DFT results

Formula & Symmetry & Case & Functional & Volume [A^3/atom] \\
\hline
TaAu & Cmme & under an applied pressure of 5 GPa & HSE06 & 17.2 \\